We ran PBEsol on Ta2Fe4GaAl (P4/mmm) and found that its net magnetization is 0.00 μ_B/atom.